Calculated properties

compound  space group  case  theory  remark  result
NbVPd2  P4/mmm  -  PBEsol  -  electronic density of states near the Fermi level (within about 0.2 eV) 0.872 states/eV per atom; G_VRH 96.37 GPa; VRH Young's modulus 251.8 GPa; elastic constant C11 281.4 GPa; elastic constant C12 213.9 GPa; elastic constant C13 150.5 GPa
SrScAs  P4/nmm  (100) surface, 10.6 Å film  MS-B86bl  -  electronic density of states near the Fermi level (within about 0.2 eV) 0.798 states/eV per atom
SnGe9  I-4m2  -  vdW-DF-cx  -  electronic density of states near the Fermi level (within about 0.2 eV) 0.053 states/eV per atom
CsCl-type RhIn  Pm-3m  -  PBEsol  -  electronic density of states near the Fermi level (within about 0.2 eV) 0.608 states/eV per atom; average vF 3.809 10⁵ m/s
L12 TiPt3  -  under uniaxial strain of +1% in the [111] direction  WC  -  electronic density of states near the Fermi level (within about 0.2 eV) 0.438 states/eV per atom; average vF 2.495 10⁵ m/s
NbCu3  Pm-3m  on the lattice of NbRu3  r2SCAN  doubtful  electronic density of states near the Fermi level (within about 0.2 eV) 0.843 states/eV per atom; max. atomic spin moment ms 1.212 μB
W2TiO6  P-6m2  -  TM  -  electronic density of states near the Fermi level (within about 0.2 eV) 0.214 states/eV per atom
PdPtF6  R-3  -  r2SCAN  -  electronic density of states near the Fermi level (within about 0.2 eV) 1.097 states/eV per atom
Rh3CuTi4  P4/mmm  -  BLYP  -  electronic density of states near the Fermi level (within about 0.2 eV) 1.103 states/eV per atom
Zr2HgSn  P4/mmm  -  r2SCAN  -  electronic density of states near the Fermi level (within about 0.2 eV) 0.702 states/eV per atom; average vF 4.265 10⁵ m/s
BaNiSnGe2  I4mm  -  BEEF-vdW  -  electronic density of states near the Fermi level (within about 0.2 eV) 0.442 states/eV per atom
In4NAs3  P3m1  -  AM05  -  electronic density of states near the Fermi level (within about 0.2 eV) 0.097 states/eV per atom
CaInSeS  R3m  in the CaYSeS lattice  TM  -  electronic density of states near the Fermi level (within about 0.2 eV) 0.714 states/eV per atom; average vF 2.281 10⁵ m/s
TiSnTaSe6  P3m1  -  HSE06+D3(BJ)  -  electronic density of states near the Fermi level (within about 0.2 eV) 0.247 states/eV per atom
ScPd6Si2  P-62m  -  PBEsol  -  electronic density of states near the Fermi level (within about 0.2 eV) 0.266 states/eV per atom; G_VRH 44.38 GPa; VRH Young's modulus 122.6 GPa; elastic constant C11 248.9 GPa; elastic constant C12 181.8 GPa; elastic constant C13 140.8 GPa
WTi3N4  P3m1  -  HSE06  -  electronic density of states near the Fermi level (within about 0.2 eV) 0.482 states/eV per atom; G_VRH 22.45 GPa; VRH Young's modulus 65.28 GPa; elastic constant C11 288.4 GPa; elastic constant C12 191.8 GPa; elastic constant C13 205.1 GPa
InSe  -  (001) film, about 9 Å thick, with Ga for the outermost In  LDA+SOC  -  electronic density of states near the Fermi level (within about 0.2 eV) 0.415 states/eV per atom
Pt3Al  Fm-3m  -  HSE06  -  electronic density of states near the Fermi level (within about 0.2 eV) 0.395 states/eV per atom; average vF 6.303 10⁵ m/s
Pt2Ni5  C2/m  -  HSE06  -  electronic density of states near the Fermi level (within about 0.2 eV) 0.309 states/eV per atom; spin polarization near EF -27.53 %; max. atomic spin moment ms 1.144 μB
Sn2SSeTe2  Pm  -  LDA+SOC  -  electronic density of states near the Fermi level (within about 0.2 eV) 0.307 states/eV per atom
HfTa3Nb4  P4/mmm  -  HISS  -  electronic density of states near the Fermi level (within about 0.2 eV) 1.184 states/eV per atom
NbMo2Ru3  P-6m2  -  r2SCAN  -  electronic density of states near the Fermi level (within about 0.2 eV) 0.943 states/eV per atom
2H-NbSe2  P63/mmc  +3% biaxial strain in the (0001) plane  mBEEF  -  electronic density of states near the Fermi level (within about 0.2 eV) 1.027 states/eV per atom
Rh3Ga2Al2  R-3m  (0001)-oriented surface, 6.7-Å-thick slab  HSE06  -  electronic density of states near the Fermi level (within about 0.2 eV) 0.429 states/eV per atom